Calculated properties

Au3SeF2 [Immm] by HISS → unit cell volume (12 atoms) 220.4 Å³, volume per atom 18.37 Å³